{"compound": "monoclinic Ag₅SbTe₆", "space_group": "C2/m, #12", "method": "r2SCAN+rVV10", "average atomic basin volume of silver from Bader analysis [Å³]": 19.8, "average atomic basin volume of antimony from Bader analysis [Å³]": 23.8, "average atomic basin volume of tellurium from Bader analysis [Å³]": 30.2}
{"compound": "orthorhombic Zn₅Ag", "space_group": "Amm2, #38", "method": "DFT (r2SCAN)", "average atomic basin volume of silver from Bader analysis [Å³]": 17.3, "average atomic basin volume of zinc from Bader analysis [Å³]": 14.0}
{"compound": "orthorhombic VTaGe", "space_group": "Pnma, #62", "method": "DFT (r2SCAN)", "average atomic basin volume of tantalum from Bader analysis [Å³]": 15.9, "average atomic basin volume of vanadium from Bader analysis [Å³]": 11.3, "average atomic basin volume of germanium from Bader analysis [Å³]": 18.2}
{"compound": "tetragonal Mg₃Sc", "space_group": "P4/mmm, #123", "method": "DFT (r2SCAN)", "average atomic basin volume of scandium from Bader analysis [Å³]": 18.8, "average atomic basin volume of magnesium from Bader analysis [Å³]": 24.2}
{"compound": "RbHg2InCl8", "space_group": "P-1", "method": "r2SCAN+rVV10", "average atomic basin volume of rubidium from Bader analysis [Å³]": 29.2, "average atomic basin volume of mercury from Bader analysis [Å³]": 23.9, "average atomic basin volume of indium from Bader analysis [Å³]": 13.7, "average atomic basin volume of chlorine from Bader analysis [Å³]": 30.7}
{"compound": "monoclinic Mo₆CuSe₆", "space_group": "C2/m, #12", "method": "r2SCAN+rVV10", "average atomic basin volume of copper from Bader analysis [Å³]": 13.6, "average atomic basin volume of molybdenum from Bader analysis [Å³]": 14.5, "average atomic basin volume of selenium from Bader analysis [Å³]": 28.7}
{"compound": "Rb2Ca2USe6", "space_group": "C2/m", "method": "r2SCAN+rVV10", "average atomic basin volume of rubidium from Bader analysis [Å³]": 29.3, "average atomic basin volume of calcium from Bader analysis [Å³]": 13.9, "average atomic basin volume of uranium from Bader analysis [Å³]": 18.7, "average atomic basin volume of selenium from Bader analysis [Å³]": 39.7}
{"compound": "monoclinic CeNaK₂Cl₆", "space_group": "P2₁/c, #14", "method": "r2SCAN+U", "average atomic basin volume of potassium from Bader analysis [Å³]": 22.2, "average atomic basin volume of sodium from Bader analysis [Å³]": 9.3, "average atomic basin volume of cerium from Bader analysis [Å³]": 19.9, "average atomic basin volume of chlorine from Bader analysis [Å³]": 36.9}